SevenNet-0 (machine-learned potential) predicts that PbSrRu2O6 (P4mm) has a unit cell volume (Z = 1) of 128.2 Å³ and a volume per atom of 12.82 Å³.

DFT-r2SCAN gives BaCaZr2O6 (P4/mmm) a conventional cell volume of 143.9 Å³ and a number of atoms in the cell of 10.

DFT-PBE gives LiZr2In3 (P4/mmm) a cell volume of 125.6 Å³, a number of formula units Z of 1 and a volume per atom of 20.93 Å³.

DFT-r2SCAN predicts that TiFeSb (F-43m) has a cell volume V (Z = 4) of 216.1 Å³.

DFT-r2SCAN gives L12 LaTl3 a unit cell volume of 115.0 Å³ and a number of atoms in the cell of 4.

SCAN predicts that alpha-GeTe (R3m) has a conventional cell volume (hexagonal axes) of 158.3 Å³, a number of atoms in the cell of 6 and a volume per atom of 26.39 Å³.

r2SCAN+SOC predicts that Ga3AlN4 (P3m1) has a unit cell volume (8 atoms) of 89.05 Å³ and a volume per atom of 11.13 Å³.

r2SCAN+rVV10 gives ScHf6N (C2/c) a volume of the conventional unit cell of 638.1 Å³ and a number of atoms in the cell of 32.

DFT-r2SCAN predicts that LuCuP2 (P4/nmm) has a cell volume of 128.0 Å³ and a number of atoms in the cell of 8.

DFT-PBEsol predicts that Ca2SnBiO6 (R3) has a cell volume (hexagonal axes) of 416.2 Å³, a number of atoms in the cell of 30 and a volume per atom of 13.87 Å³.

DFT-PBEsol predicts that Ti3NbN4 (Cmmm) has a unit cell volume (16 atoms) of 153.8 Å³.

DFT-r2SCAN predicts that Ni3GeSe2 (P6_3/mmc) has a conventional cell volume of 198.8 Å³ and a number of atoms in the cell of 12.

PBE0 predicts that BaLaNaS3 (Cmcm) has a unit cell volume of 657.0 Å³ and a number of atoms in the cell of 24.

PET-OMAD-S (machine-learned potential) predicts that MgLu3Rh3ZnCu (Pm) has a cell volume V (9 atoms) of 159.7 Å³.

DFT-r2SCAN predicts that Ca2Pd3Zn (R-3m) has a unit-cell volume (hexagonal axes) of 335.6 Å³ and a number of atoms in the cell of 18.

DFT-r2SCAN predicts that La2ScTiO6 (P21/c) has a conventional cell volume (Z = 2) of 257.7 Å³.

MACE-MPA-0 (machine-learned potential) gives CeZrPd2Sb2 (P-3m1) (remark: not the ground state) a volume of the unit cell (6 atoms) of 131.8 Å³.

DFT-PBE gives SiC (Imm2) a volume of the conventional unit cell of 220.8 Å³ and a number of formula units Z of 10.

AM05 predicts that Mg3Pd3As4 (P-43m) has a volume of the conventional unit cell of 208.5 Å³ and a number of atoms in the cell of 10.

SevenNet-l3i5 (machine-learned potential) predicts that BaRh2Sb2 (I4/mmm) (remark: doubtful: it relaxed to a cell whose proportions differ from the given one's by over 8%) has a unit cell volume (Z = 2) of 249.0 Å³.

DFT-r2SCAN gives N2H8AtCl (F-43m) a unit-cell volume (48 atoms) of 587.9 Å³.

PET-OMat-S (machine-learned potential) gives Cr2C (Pnnm) a unit cell volume of 58.91 Å³ and a number of atoms in the cell of 6.

vdW-DF2 predicts that Ti4O7 (P-1) has a unit-cell volume (22 atoms) of 247.1 Å³ and a volume per atom of 11.23 Å³.

optB88-vdW gives HfSnSe4 (P-3m1) a cell volume of 160.0 Å³ and a number of formula units Z of 1.

r2SCAN+D3(BJ) predicts that BiTeCl (P6_3mc) has a unit cell volume (6 atoms) of 198.4 Å³.

DFT (LDA) predicts that TaP2 (P6/mmm) has a unit cell volume (3 atoms) of 42.17 Å³.

optB88-vdW predicts that TiCrP (P-62m) has a cell volume of 115.4 Å³, a number of formula units Z of 3 and a volume per atom of 12.82 Å³.

HSE06+D3 predicts that zircon-type LuVO4 (I4_1/amd) has a conventional cell volume (24 atoms) of 301.0 Å³ and a volume per atom of 12.54 Å³.

PBE+D3(BJ) predicts that Pt3Ni2Ge2Si3 (Cmmm) has a cell volume V of 291.2 Å³ and a number of formula units Z of 2.

LAK predicts that PtSbS (P2_13) has a cell volume of 260.5 Å³ and a number of atoms in the cell of 12.

DFT-r2SCAN predicts that Ag4SF2 (P2_1/m) has a unit cell volume of 243.3 Å³ and a number of formula units Z of 2.

PET-MAD-S 1.6 (machine-learned potential) gives Cd2ZnSeTe2 (I-4m2) a cell volume V of 369.6 Å³ and a number of formula units Z of 2.